{"compound": "rock salt AlAs", "space_group": "Fm-3m, no. 225", "method": "MS2", "unit cell volume [Å³]": 143.6, "number of formula units Z": 4, "volume per atom [Å³]": 17.95}
{"compound": "La3Pt2In3", "space_group": "P-62m", "method": "GGA-PBEsol", "unit cell volume [Å³]": 203.8, "number of atoms in the cell": 8}